When the (101̄0) face of K4 O7 P2 (P6₃/mmc, hexagonal) is calculated with G₀W₀@r2SCAN, with the vacuum from r2SCAN (remark: the crystal distorts in a learned potential), the E_vac − E_VBM at the G0W0 level is 6.50 eV and the surface EA (G0W0) is -0.66 eV.